tetragonal Fe₂Co₃Pd₃ (P4̄m2), neutral cobalt monovacancy (next to 2 Co, 4 Fe and 6 Pd), 32-atom simulation cell
functional: r2SCAN
mean outward displacement of first-shell atoms from the defect site: -0.017 angstrom
largest displacement magnitude among host-lattice atoms: 0.061 angstrom